crystal	space group	system	theory	remark	result
Ba<sub>2</sub>MnPt<sub>3</sub>Sb<sub>4</sub>	P-4m2, No. 115	-	r2SCAN+rVV10	-	energy of formation -0.86 eV/atom
NiCr2Ti3(PO4)6	P1	-	r2SCAN+U shifted to the HSE06 gap	-	refractive index at 589 nm (at 49° from b) 1.65; refractive index at 589 nm (at 20° from c) 1.89; refractive index at 589 nm (nearly perpendicular to the bc plane) 1.93
Sr2BiAlS5	Cmc21	-	r²SCAN	signs depend on the cell's orientation	piezoelectric stress coefficient (e15) 0.42 C/m²; piezoelectric stress coefficient (e24) -0.04 C/m²; piezoelectric stress coefficient (e31) 0.11 C/m²; piezoelectric stress coefficient (e32) 0.07 C/m²; piezoelectric stress coefficient (e33) 0.07 C/m²
TaNbC<sub>2</sub>	R-3m, No. 166	(10-14) slab	r²SCAN	on (10−14), O next to Ta, H to C and Ta	barrier to splitting adsorbed H2O in r2SCAN 0.58 eV; transition-state energy for splitting H2O in r2SCAN -0.028 eV
Y2Mo3N6	P-62m	-	r²SCAN	-	calculated least direct gap 0.20 eV
Sc<sub>4</sub>PS<sub>3</sub>	I4/mmm, No. 139	-	r²SCAN	-	resistivity times mean free path along worst axis 31.3 ×10⁻¹⁶ Ω m²
rhombohedral Sb (0001)/hexagonal GaN (11-20) junction	-	-	r2SCAN+rVV10	-	shortest distance across 2.16 Å; interface dipole -0.56 eV
AgZnGa	I4mm, No. 107	-	HISS	-	calculated band gap 0.00 eV
Fe3RhIr	Cmcm	-	r²SCAN	-	magnetisation 2.03 T; spin polarisation at Fermi level -68 %
KRb₂Cu₃AsP	R3m	-	PBEsol	-	energy of formation -0.25 eV/atom
CaZnRuSi<sub>2</sub>	I-4m2, No. 119	-	r2SCAN-L	-	volume 16.9 Å³/atom
CuCo2Cl6	C2/c	-	r2SCAN+U+rVV10	-	largest spin moment within a sphere 2.58 μB; best other order less best altermagnet -4.0 meV per magnetic atom